Compound; Symmetry; Method; ΔHf [eV/atom]; measured
Be3WMo2N6; Cm; r2SCAN; -0.73; -
RhSi (rhodium monosilicide); Pnma; r2SCAN; -0.84; RhSi (P213): formation enthalpy = -122.17 kJ/mol
Ag7AuIn2Sb; Cm; PBEsol; -0.04; -
YNi2; P6/mmm; r2SCAN; -0.34; -